First-principles data

Crystal, Symmetry, Method, "Unit cell volume (hexagonal axes, Z = 3) [Å³]", Volume per atom [Å³]
Al₂BiLaO₆, R32, PET-OMAD-S (machine-learned potential), 325.8, 10.86